Calculated properties

| Crystal | Space group | Case | Method | Remark | Result |
|---|---|---|---|---|---|
| CaAl2Si2 | P-3m1 | holes | HSE06 + spin-orbit coupling | - | max. power factor/τ (T = 300 K) 7.7 ×10¹⁰ W/(m K² s); max. power factor/τ (T = 600 K) 20 ×10¹⁰ W/(m K² s); max. power factor/τ (T = 900 K) 32 ×10¹⁰ W/(m K² s) |
| CuBaP | P6₃/mmc, hexagonal | holes in the valence band | r²SCAN + spin-orbit coupling | The undoped crystal's own electrons and holes change the coefficient by 10 μV/K or more up to 10²⁰ per cm³ at 300 K, up to 10²¹ at 600 K and up to 10²¹ at 900 K, and the second set's often at heavier doping and lower temperature too. Those values, of which some even have their sign reversed, hang on the overlap, and on giving electrons and holes the same relaxation time. r2SCAN can close a real gap. HSE06 gives these bands no gap | max. power factor/τ (T = 300 K) 2.2 ×10¹⁰ W/(m K² s); max. power factor/τ (T = 600 K) 8.2 ×10¹⁰ W/(m K² s); max. power factor/τ (T = 900 K) 15 ×10¹⁰ W/(m K² s) |
| CsSbClF₃ | I-42m, tetragonal | CB electrons | r²SCAN + spin-orbit coupling | - | max. power factor/τ (T = 300 K) 14 ×10¹⁰ W/(m K² s); max. power factor/τ (T = 600 K) 22 ×10¹⁰ W/(m K² s); max. power factor/τ (T = 900 K) 28 ×10¹⁰ W/(m K² s) |
| AuCoS₂ | R-3m, rhombohedral | CB electrons | HSE06 + spin-orbit coupling | - | peak relaxation-time-normalized power factor at 300 K with S at least 100 μV K⁻¹ in absolute value 24 ×10¹⁰ W/(m K² s) |